{"compound": "orthorhombic C8H17Cl4N3O4Sn", "space_group": "Ima2, orthorhombic", "method": "r2SCAN+rVV10", "N 2p orbital occupancy per atom": 3.6, "normalized first moment of the occupied N 2p projected density of states about the VBM [eV]": -6.35, "H 1s orbital occupancy per atom": 0.6, "normalized first moment of the occupied H 1s projected density of states about the VBM [eV]": -5.35, "Sn 5s orbital occupancy per atom": 0.9, "normalized first moment of the occupied Sn 5s projected density of states about the VBM [eV]": -7.81}
{"compound": "stannite-type Cu2HgSiTe4", "system": "Sm-for-Hg substitution, in the growth regime where the defect forms most readily", "method": "r2SCAN+rVV10 with HSE06 band edges", "energy of defect formation with the Fermi level at the gap centre [eV]": 1.74}
{"compound": "tetragonal Ba2TeSe2", "space_group": "I4/mmm, tetragonal", "system": "Br-for-Se substitution, in the growth regime where the defect forms most readily", "method": "r2SCAN+rVV10 with HSE06 band edges", "formation energy at the VBM for charge state +1 [eV]": -0.05, "formation energy at the VBM for charge state 0 [eV]": 0.89, "formation energy at the VBM for charge state -1 [eV]": 2.46}
{"compound": "rhombohedral Ag3Pt3Te8", "space_group": "R-3m, rhombohedral", "method": "r2SCAN+rVV10", "unscreened plasma frequency [eV]": 2.68, "rms Fermi velocity ⟨v_F²⟩^(1/2) [×10⁵ m/s]": 3.60, "product of electrical resistivity ρ and carrier mean free path λ [×10⁻¹⁶ Ω m²]": 28.3, "ωp,min [eV]": 2.58, "max. plasma freq. [eV]": 2.73, "ρλ product along the best axis [×10⁻¹⁶ Ω m²]": 27.6}
{"compound": "trigonal Fe2Co3Ge", "space_group": "P-3m1, trigonal", "method": "r2SCAN", "volumetric mass density [g/cm3]": 8.61, "energy relative to competing phases [meV/atom]": 5, "cohesive energy per atom [eV/atom]": 4.77, "DOS at EF [per eV per atom]": 0.17}
{"compound": "monoclinic HfO2", "system": "pair made of a Zr-for-Hf substitution and a Zr-for-Hf substitution", "method": "PBE0", "(0/-) CTL above the VBM [eV]": 5.88}
{"compound": "rhombohedral Ti2Co4GaGe", "space_group": "R-3m, rhombohedral", "method": "r2SCAN", "Ga 4p orbital occupancy per atom": 2.8, "Ga 4p-band center vs. EF (occupied states) [eV]": -3.61, "Ge 4s orbital occupancy per atom": 1.4, "Ge 4s-band center vs. EF (occupied states) [eV]": -10.12, "Ge 4p orbital occupancy per atom": 3.3, "Ge 4p-band center vs. EF (occupied states) [eV]": -4.43}
{"compound": "Zn2SnO4", "space_group": "Cmmm", "method": "r2SCAN", "rms displacement of Zn along the a axis at 298 K [Å]": 0.104, "square root of the b-axis mean-square displacement of Zn at 298 K [Å]": 0.071, "root-mean-square displacement of zinc along the c axis at 298 K [Å]": 0.079, "rms displacement of Sn along the a axis at 298 K [Å]": 0.070, "square root of the b-axis mean-square displacement of Sn at 298 K [Å]": 0.060, "root-mean-square displacement of tin along the c axis at 298 K [Å]": 0.058}